Calculated properties

Calculations on AlGa₂Mg₄ in P-1 with r2SCAN meta-GGA yield a states at the Fermi level per eV per atom of its element (Ga 4s) of 0.12, a states at the Fermi level per eV per atom of its element (Ga 4p) of 0.37 and a states at the Fermi level per eV per atom of its element (Al 3p) of 0.37. With r2SCAN meta-GGA, we obtain for LuB₂C₂ in P4/mbm a states at the Fermi level per eV per atom of its element (Lu 5d) of 0.42, a states at the Fermi level per eV per atom of its element (Lu 4f) of 0.002, a states at the Fermi level per eV per atom of its element (B 2p) of 0.084 and a states at the Fermi level per eV per atom of its element (C 2p) of 0.061. Calculations on In₅Co₂Y₄ in P2/m with r2SCAN meta-GGA yield a states at the Fermi level per eV per atom of its element (Y 4d) of 0.56, a states at the Fermi level per eV per atom of its element (Co 3d) of 0.51, a states at the Fermi level per eV per atom of its element (In 5s) of 0.034 and a states at the Fermi level per eV per atom of its element (In 5p) of 0.37. Calculations on AgGa2Al9 in P4/mmm with r2SCAN meta-GGA yield a states at the Fermi level per eV per atom of its element (Ag 4d) of 0.082, a states at the Fermi level per eV per atom of its element (Ga 4s) of 0.083, a states at the Fermi level per eV per atom of its element (Ga 4p) of 0.35 and a states at the Fermi level per eV per atom of its element (Al 3p) of 0.29. With r²SCAN+rVV10, we obtain for La₄Te₇ in P-42m a states at the Fermi level per eV per atom of its element (La 5d) of 0.16, a states at the Fermi level per eV per atom of its element (La 4f) of 0.032, a states at the Fermi level per eV per atom of its element (Te 5s) of 0.005 and a states at the Fermi level per eV per atom of its element (Te 5p) of 0.10. Calculations on Pt₂CoZr₅ in Pbam with r2SCAN meta-GGA yield a states at the Fermi level per eV per atom of its element (Zr 4d) of 0.96, a states at the Fermi level per eV per atom of its element (Co 3d) of 0.32 and a states at the Fermi level per eV per atom of its element (Pt 5d) of 0.22. Calculations on HfScB₄ in P6/mmm with r2SCAN meta-GGA yield a states at the Fermi level per eV per atom of its element (Sc 3d) of 0.51, a states at the Fermi level per eV per atom of its element (Hf 5d) of 0.39 and a states at the Fermi level per eV per atom of its element (B 2p) of 0.080. With r2SCAN meta-GGA, we obtain for Ca2PdGe3 in P6/mmm a states at the Fermi level per eV per atom of its element (Ca 3d) of 0.16, a states at the Fermi level per eV per atom of its element (Pd 4d) of 0.12, a states at the Fermi level per eV per atom of its element (Ge 4s) of 0.006 and a states at the Fermi level per eV per atom of its element (Ge 4p) of 0.24.